Q: What does r2SCAN meta-GGA give for NiCu3 (Pm-3m) (at 600 K)?
A: The upper cut-off frequency enclosing 50% of the integrated spectral thermal conductivity κ(ω) is 141 cm^-1 and the upper cut-off frequency enclosing 90% of the integrated spectral thermal conductivity κ(ω) is 206 cm^-1.

Task: estimate the HSE06 hybrid DFT result for cubic AgSbF6 (silver hexafluoroantimonate(V)) (No. 225).
Answer: calculated smallest direct gap 3.56 eV, calculated band-gap energy (incl. SOC) 3.48 eV and calculated SOC-corrected minimum direct gap 3.48 eV

Task: estimate the r2SCAN meta-GGA result for orthorhombic Rb2Li3GaO4 (No. 72).
Answer: modulus of the gallium nuclear quadrupole coupling e²Qq/h 24.8 MHz, maximum gallium nuclear quadrupole resonance (NQR) frequency 12.4 MHz, oxygen electric field gradient (Vzz) 5.94 ×10²¹ V/m², asymmetry parameter η of the O EFG tensor 0.13, modulus of the oxygen nuclear quadrupole coupling e²Qq/h 3.68 MHz and maximum oxygen nuclear quadrupole resonance (NQR) frequency 1.10 MHz

Task: estimate the r2SCAN meta-GGA result for a dilute La solute in ZrTi3N4 (Pm-3m) (remark: it replaces Ti).
Answer: solution energy E_sol at solute saturation 2.28 eV and ΔV 15.5 Å³ per solute atom